Calculated properties

According to evGW@r²SCAN, Cu2GaScTe4 (space group I-4, #82) has a calculated energy gap of 1.6 eV.
According to sX-LDA, WRuAg2 (space group Cmcm, #63) has a calculated energy gap of 0.0 eV.
At the vdW-DF-cx level, SrPtGe3 (space group I4mm) (-4.5% biaxial strain in the (001) plane, other dimensions held) shows a calculated energy gap of 0.0 eV. Experiment gives unstrained SrPtGe3 (BaNiSn3 type, I4mm) a band gap of 0 eV (a metal, no gap).
At the HSE06 hybrid DFT level, MoIn4 (space group Im-3m, #229) shows a calculated energy gap of 0.0 eV.
According to GGA-PBEsol, CdHgZn2Te4 (space group I-4, #82) has a calculated energy gap of 0.5 eV.
At the HSE06 hybrid DFT level, SrF4 (space group C2/m) shows a calculated energy gap of 3.8 eV.
According to r2SCAN meta-GGA, ScAl2F9 (space group P-3m1, #164) has a calculated energy gap of 7.5 eV.
According to PBEsol+D3(BJ), BaAg2As2 (space group I4/mmm, #139) has a calculated energy gap of 0.0 eV.
According to HSE06 hybrid DFT, Sr2YCu2GaO7 (space group Ima2) has a calculated energy gap of 2.8 eV.
At the r2SCAN meta-GGA level, Cu9Al2Ge (space group P4/mmm) shows a calculated energy gap of 0.0 eV.
According to rSCAN, Cd3Al3SbAs2Se3 (space group Cm, #8) has a calculated energy gap of 1.4 eV.
At the HSE06 hybrid DFT level, Gd6C3Cl5 (space group C2/m, #12) shows a calculated energy gap of 0.0 eV.
According to r²SCANh, Gd2Nb2O7 (space group Fd-3m, #227) has a calculated energy gap of 0.9 eV.
According to PBE0, KSb (space group P21/c, #14) has a calculated energy gap of 1.8 eV. When it is measured, the band gap is 0.9 eV.
According to HSE06 hybrid DFT, RbPaH2Cl8 (space group P-1, #2) has a calculated energy gap of 4.3 eV.
According to HSE06 hybrid DFT, C16H15N3O6 (space group P1, #1) has a calculated energy gap of 2.6 eV.